{"compound": "sodium cobalt oxide NaCo4O8", "space_group": "I4/m", "system": "double counting: following, kelvin: 600", "method": "PBEsol+DMFT at 600 K", "magnetic-ion character at the poorer band edge in DMFT, set to 0 if gapless or if a wide band determines the gap [%]": 0.0, "electronic heat capacity coefficient by DMFT [mJ/(mol K²)]": 100}
{"compound": "Li2PdIn", "space_group": "F-43m", "method": "PET-OMAD-S (machine-learned potential)", "minimum optical phonon frequency ω_min at the Γ point (imaginary modes negative) [1/cm]": 142.7, "mean linear expansion coefficient α at 300 K [ppm/K]": 18.88, "macroscopic Grüneisen parameter at 300 K": 1.552, "isobaric heat capacity at 300 K [J/(mol K)]": 92.28, "entropy at 298.15 K [J/(mol K)]": 125.52}
{"compound": "yttrium nickel carbide YNiC", "space_group": "P42/mmc", "method": "PBEsol, harmonic, at constant volume", "isochoric heat capacity at T = 298 K from harmonic lattice dynamics (DFT-PBEsol) [J/(mol K)]": 59.7}
{"compound": "rhodium telluride Rh3Te4", "space_group": "C2/m", "system": "element: Te", "method": "r2SCAN+rVV10, harmonic, at constant volume", "harmonic heat capacity at 298 K by r2SCAN [J/(mol K)]": 168.0}
{"compound": "rock-salt strontium selenide (SrSe)", "method": "DFT-LDA", "mean linear expansion coefficient α at 300 K [ppm/K]": 13.27, "macroscopic Grüneisen parameter at 300 K": 1.429, "isobaric heat capacity at 300 K [J/(mol K)]": 49.20, "entropy at 298.15 K [J/(mol K)]": 79.46}
{"compound": "Heusler Pd2HfAl", "space_group": "Fm-3m", "method": "PBEsol, quasi-harmonic to first order, at constant pressure", "PBEsol specific heat at constant pressure at 300 K [J/(mol K)]": 100.0}
{"compound": "KBaZrNbO6", "space_group": "F-43m", "method": "a learned potential, harmonic, on a structure that the potential relaxed and DFT didn't", "first phononic band gap edge ratio from a machine-learned interatomic potential (upper/lower, 1 when there is no gap)": 1.03, "zero-point vibrational energy (ZPVE) from a machine-learning interatomic potential [meV per atom]": 56.8, "vibrational contribution to the entropy at T = 298 K (ML potential) [J/(mol K)]": 225}
{"compound": "InBNSb", "space_group": "R3m", "method": "PET-OMAD-S (machine-learned potential)", "minimum optical phonon frequency ω_min at the Γ point (imaginary modes negative) [1/cm]": 82.21, "mean linear expansion coefficient α at 300 K [ppm/K]": 7.965, "linear thermal expansion coefficient perpendicular to the c axis at 300 K [ppm/K]": 7.830, "linear thermal expansion coefficient parallel to the c axis at 300 K [ppm/K]": 8.234, "macroscopic Grüneisen parameter at 300 K": 1.206, "isobaric heat capacity at 300 K [J/(mol K)]": 78.24}
{"compound": "copper magnesium scandium sulfide CuMgScS3", "space_group": "R3m", "method": "r2SCAN+rVV10, quasi-harmonic to first order, at constant pressure", "Cp(300 K) from r2SCAN [J/(mol K)]": 138.6}
{"compound": "B1 niobium carbide (NbC)", "method": "PBEsol, quasi-harmonic to first order, at constant pressure", "PBEsol specific heat at constant pressure at 300 K [J/(mol K)]": 37.8, "observed": "heat capacity 36.86 J/(mol K) (298.15 K)"}
{"compound": "MgPd6BBi", "space_group": "F-43m", "method": "PBEsol, quasi-harmonic to first order, at constant pressure, with the electrons' part, if any", "PBEsol specific heat at constant pressure at 300 K [J/(mol K)]": 216.0}
{"compound": "potassium niobium oxide KNbO2", "space_group": "P63/mmc", "method": "GGA-PBEsol", "isobaric heat capacity at 300 K [J/(mol K)]": 79.88, "entropy at 298.15 K [J/(mol K)]": 74.20, "polarization-averaged long-wavelength refractive index": 2.895}
{"compound": "ilmenite cadmium titanate (CdTiO3)", "method": "GGA-PBEsol", "mean linear expansion coefficient α at 300 K [ppm/K]": 8.059, "macroscopic Grüneisen parameter at 300 K": 1.420, "isobaric heat capacity at 300 K [J/(mol K)]": 99.35, "entropy at 298.15 K [J/(mol K)]": 103.15, "observed": "standard entropy 104.6 J/(mol K) (hexagonal, 298 K); CdTiO3 (phase not stated): heat capacity 98.5 J/(mol K) (298 K)"}
{"compound": "Ba-Mg compound Ba2Mg17", "space_group": "R-3m", "method": "a learned potential, quasi-harmonic to first order, at constant pressure, on a structure that the potential relaxed and DFT didn't", "Cp at 300 K (MLIP) [J/(mol K)]": 460}
{"compound": "potassium sodium barium antimonide K2Na2BaSb2", "space_group": "R-3m", "system": "element: Ba", "method": "r2SCAN, harmonic, at constant volume", "harmonic heat capacity at 298 K by r2SCAN [J/(mol K)]": 170.8}
{"compound": "ordered In0.5Al0.5N", "space_group": "R-3m", "method": "PET-OMAD-S (machine-learned potential)", "minimum optical phonon frequency ω_min at the Γ point (imaginary modes negative) [1/cm]": 189.9, "mean linear expansion coefficient α at 300 K [ppm/K]": 12.17, "linear thermal expansion coefficient perpendicular to the c axis at 300 K [ppm/K]": 11.35, "linear thermal expansion coefficient parallel to the c axis at 300 K [ppm/K]": 13.80, "macroscopic Grüneisen parameter at 300 K": 2.334, "isobaric heat capacity at 300 K [J/(mol K)]": 39.62}